Within HSE06 + SOC, p-type conduction in Mg6CdZnO8 (P4/mmm, #123) is found to have a thermoelectric power at 900 K and a carrier density of 1e+18 cm⁻³ of 605 μV K⁻¹, a thermoelectric power at 900 K and a carrier density of 1e+19 cm⁻³ of 407 μV K⁻¹, a thermoelectric power at 900 K and a carrier density of 1e+20 cm⁻³ of 209 μV K⁻¹ and a thermoelectric power at 900 K and a carrier density of 1e+21 cm⁻³ of 40 μV K⁻¹.
Electrons in the conduction band of ZrS2 (zirconium(IV) sulfide) (P63mc, #186) was studied in r2SCAN + SOC (remark: The undoped crystal's own electrons and holes change the coefficient by 10 μV/K or more up to 10¹⁸ per cm³ at 900 K, and the second set's often at heavier doping and lower temperature too. Those values hang on the gap, and on giving electrons and holes the same relaxation time. r2SCAN usually makes a gap too narrow. HSE06 gives these bands a gap of 1.77 eV), where its thermoelectric power at 900 K and a carrier density of 1e+18 cm⁻³ equals -743 μV K⁻¹, its thermoelectric power at 900 K and a carrier density of 1e+19 cm⁻³ equals -587 μV K⁻¹, its thermoelectric power at 900 K and a carrier density of 1e+20 cm⁻³ equals -389 μV K⁻¹ and its thermoelectric power at 900 K and a carrier density of 1e+21 cm⁻³ equals -193 μV K⁻¹.
Within HSE06 + SOC, electrons in the conduction band of Cu2SiS3 (Cmc21, #36) is found to have a thermoelectric power at 900 K and a carrier density of 1e+18 cm⁻³ of -695 μV K⁻¹, a thermoelectric power at 900 K and a carrier density of 1e+19 cm⁻³ of -497 μV K⁻¹, a thermoelectric power at 900 K and a carrier density of 1e+20 cm⁻³ of -302 μV K⁻¹ and a thermoelectric power at 900 K and a carrier density of 1e+21 cm⁻³ of -129 μV K⁻¹.
P-type conduction in ordered CdTe0.8S0.2 (R3m, #160) was studied in HSE06 + SOC, where its thermoelectric power at 900 K and a carrier density of 1e+18 cm⁻³ equals 502 μV K⁻¹, its thermoelectric power at 900 K and a carrier density of 1e+19 cm⁻³ equals 338 μV K⁻¹, its thermoelectric power at 900 K and a carrier density of 1e+20 cm⁻³ equals 176 μV K⁻¹ and its thermoelectric power at 900 K and a carrier density of 1e+21 cm⁻³ equals 84 μV K⁻¹.
Within r2SCAN + SOC, holes in BaSb2 (P21/m) (remark: The undoped crystal's own electrons and holes change the coefficient by 10 μV/K or more up to 10²⁰ per cm³ at 300 K, up to 10²⁰ at 600 K and up to 10²⁰ at 900 K, and the second set's often at heavier doping and lower temperature too. Those values, of which some even have their sign reversed, hang on the overlap, and on giving electrons and holes the same relaxation time. r2SCAN can close a real gap. HSE06 gives these bands no gap) is found to have a thermoelectric power at 900 K and a carrier density of 1e+18 cm⁻³ of -30 μV K⁻¹, a thermoelectric power at 900 K and a carrier density of 1e+19 cm⁻³ of -27 μV K⁻¹, a thermoelectric power at 900 K and a carrier density of 1e+20 cm⁻³ of 3 μV K⁻¹ and a thermoelectric power at 900 K and a carrier density of 1e+21 cm⁻³ of 41 μV K⁻¹.
Within r2SCAN + SOC, holes in half-Heusler ScPdBi (F-43m) (remark: The undoped crystal's own electrons and holes change the coefficient by 10 μV/K or more up to 10¹⁹ per cm³ at 300 K, up to 10²⁰ at 600 K and up to 10²⁰ at 900 K, and the second set's often at heavier doping and lower temperature too. Those values hang on the gap, and on giving electrons and holes the same relaxation time. HSE06 gives these bands a gap of 0.24 eV) is found to have a thermoelectric power at 900 K and a carrier density of 1e+18 cm⁻³ of 8 μV K⁻¹, a thermoelectric power at 900 K and a carrier density of 1e+19 cm⁻³ of 22 μV K⁻¹, a thermoelectric power at 900 K and a carrier density of 1e+20 cm⁻³ of 115 μV K⁻¹ and a thermoelectric power at 900 K and a carrier density of 1e+21 cm⁻³ of 78 μV K⁻¹.
Holes in Ga(IO3)3 (P63) was studied in r2SCAN + SOC (remark: The holes are so heavy that they may hop rather than move in bands, which the calculation assumes), where its thermoelectric power at 900 K and a carrier density of 1e+18 cm⁻³ equals 868 μV K⁻¹, its thermoelectric power at 900 K and a carrier density of 1e+19 cm⁻³ equals 670 μV K⁻¹, its thermoelectric power at 900 K and a carrier density of 1e+20 cm⁻³ equals 472 μV K⁻¹ and its thermoelectric power at 900 K and a carrier density of 1e+21 cm⁻³ equals 273 μV K⁻¹.
Electrons in the conduction band of Zn(NO3)2 (zinc(II) nitrate) (R-3, #148) was studied in r2SCAN + SOC (remark: The electrons are so heavy that they may hop rather than move in bands, which the calculation assumes), where its thermoelectric power at 900 K and a carrier density of 1e+18 cm⁻³ equals -885 μV K⁻¹, its thermoelectric power at 900 K and a carrier density of 1e+19 cm⁻³ equals -687 μV K⁻¹, its thermoelectric power at 900 K and a carrier density of 1e+20 cm⁻³ equals -489 μV K⁻¹ and its thermoelectric power at 900 K and a carrier density of 1e+21 cm⁻³ equals -292 μV K⁻¹.